Calculated properties

LaCuZnAsP in P3m1 was studied in r2SCAN, where its theoretical density equals 6.13 g/cc, its formation energy ΔE_cp relative to the most competing phases equals -8 meV/atom and its cohesion energy equals 4.00 eV/atom.
Within r2SCAN, LuIrSe3 in R-3 is found to have a theoretical density of 8.88 g/cc and a cohesion energy of 4.88 eV/atom.
Within r2SCAN, RhPtBi3Te in P21 is found to have a theoretical density of 11.79 g/cc, a formation energy ΔE_cp relative to the most competing phases of 35 meV/atom, a cohesion energy of 3.69 eV/atom and a D(E_F) of 0.205 per eV per atom.
MgInGaS4 in I-4 was studied in r2SCAN+rVV10, where its theoretical density equals 3.46 g/cc, its formation energy ΔE_cp relative to the most competing phases equals 39 meV/atom and its cohesion energy equals 3.86 eV/atom.
Within r2SCAN, CuAu-ordered InAlAs2 in P-4m2 is found to have a theoretical density of 4.75 g/cc, a formation energy ΔE_cp relative to the most competing phases of 14 meV/atom and a cohesion energy of 3.43 eV/atom.
CsCuCd2Te3 in Ama2 was studied in r2SCAN+rVV10, where its theoretical density equals 5.59 g/cc, its formation energy ΔE_cp relative to the most competing phases equals 71 meV/atom and its cohesion energy equals 2.72 eV/atom.
GaAl3N4 in P-4m2 was studied in PBEsol, where its theoretical density equals 4.010 g/cc, its nearest-neighbor distance averaged over all atoms equals 1.901 Å, its cell length a equals 3.120 Å, its lattice parameter c equals 8.795 Å and its mean bond length between the N site and its 4 nearest neighbours equals 1.909 Å.
Within r2SCAN, CaMnSb2 in P4/nmm is found to have a theoretical density of 5.38 g/cc, a cohesion energy of 3.30 eV/atom and a D(E_F) of 0.165 per eV per atom. Experiment gives CaMnSb2 (SrZnSb2 type, Pnma) a density of 5.43 g/cm³ (single crystal, X-ray density, X-ray diffraction).
Li3U4O12 in R3 was studied in r2SCAN, where its theoretical density equals 7.60 g/cc, its formation energy ΔE_cp relative to the most competing phases equals 23 meV/atom and its cohesion energy equals 6.38 eV/atom.
Mg2NiMn3O8 in P-1 was studied in r2SCAN, where its theoretical density equals 4.55 g/cc, its formation energy ΔE_cp relative to the most competing phases equals 25 meV/atom and its cohesion energy equals 5.10 eV/atom.
Rb2Cd2O3 in P21/c was studied in r2SCAN+rVV10, where its theoretical density equals 5.52 g/cc, its formation energy ΔE_cp relative to the most competing phases equals 2 meV/atom and its cohesion energy equals 3.14 eV/atom.
TaVGe in P4/nmm was studied in r2SCAN, where its theoretical density equals 11.12 g/cc, its cohesion energy equals 5.93 eV/atom and its D(E_F) equals 0.52 per eV per atom.
Na3SbS4 in P42/nmc was studied in r2SCAN, where its theoretical density equals 2.33 g/cc and its cohesion energy equals 3.00 eV/atom.
UNbN2 in R-3m was studied in r2SCAN, where its theoretical density equals 11.95 g/cc, its formation energy ΔE_cp relative to the most competing phases equals 80 meV/atom, its cohesion energy equals 6.80 eV/atom and its D(E_F) equals 0.46 per eV per atom.
KTaO2(OH)2 in P31m was studied in r2SCAN, where its theoretical density equals 5.07 g/cc and its cohesion energy equals 5.28 eV/atom.
Within r2SCAN+U, LiFeO2 in P41212 is found to have a theoretical density of 3.42 g/cc and a formation energy ΔE_cp relative to the most competing phases of 26 meV/atom. Measurements on LiFeO2 (cubic, Fm-3m) find a density of 4.368 g/cm³ (single crystal).
Within r2SCAN, Ba2BiScO6 in Fm-3m is found to have a theoretical density of 7.04 g/cc, a formation energy ΔE_cp relative to the most competing phases of -98 meV/atom and a cohesion energy of 5.42 eV/atom.
Within r2SCAN, K2Cd2SnSb in P-6m2 is found to have a theoretical density of 4.28 g/cc, a cohesion energy of 1.94 eV/atom and a D(E_F) of 0.239 per eV per atom.
Within r2SCAN, NbAs in I41md is found to have a theoretical density of 7.92 g/cc, a formation energy ΔE_cp relative to the most competing phases of -107 meV/atom, a cohesion energy of 5.44 eV/atom and a D(E_F) of 0.06 per eV per atom. Experimentally, it has a density of 7.93 g/cm³ (tetragonal).
ZnSiF6 in R-3 was studied in PBE, where its theoretical density equals 3.58 g/cc, its formation energy ΔE_cp relative to the most competing phases equals 19 meV/atom and its cohesion energy equals 4.39 eV/atom.
RbMnBr3 in P63/mmc was studied in r2SCAN+rVV10, where its theoretical density equals 4.18 g/cc, its formation energy ΔE_cp relative to the most competing phases equals -17 meV/atom and its cohesion energy equals 3.31 eV/atom. Measurements on it find a density of 4 g/cm³ (CsNiCl3 type, X-ray diffraction).
HfHg in Pm-3m was studied in r2SCAN, where its theoretical density equals 15.16 g/cc, its formation energy ΔE_cp relative to the most competing phases equals 86 meV/atom, its cohesion energy equals 3.45 eV/atom and its D(E_F) equals 0.12 per eV per atom.
CuFeSeS in I212121 was studied in r2SCAN, where its theoretical density equals 4.91 g/cc and its cohesion energy equals 3.96 eV/atom.
Within r2SCAN, Ba2HfNbN4 in P4mm is found to have a theoretical density of 7.15 g/cc, a formation energy ΔE_cp relative to the most competing phases of 72 meV/atom, a cohesion energy of 5.86 eV/atom and a D(E_F) of 0.49 per eV per atom.